Calculated properties

Formula  Space group  Case  Functional  Work function [eV]
Pt2CuIn(001)  No. 123  terminated by half a plane of CuIn, with 2 Pt beneath  r2SCAN  4.38
Sc3Ru4Sn(111)  No. 123  -  r2SCAN  3.72
OsCu2Zn3  Cmmm  (511) surface  r2SCAN  4.66
PaC2 (protactinium dicarbide)  No. 139  (101) slab, C-terminated, with C beneath  r2SCAN  6.14
Ni5Pt3(111)  No. 10  -  r2SCAN  5.00
Ti2PSe2  -  sheet, two layers, parallel, Se over P  HSE06+D3(BJ)  5.35
RuIr2Si2  P-3m1  (10-11) surface, 11.4 Å film  OFR2  4.79
Ti6In2N(100)  No. 123  Ti4N-terminated, with Ti2In2 beneath  r2SCAN  3.78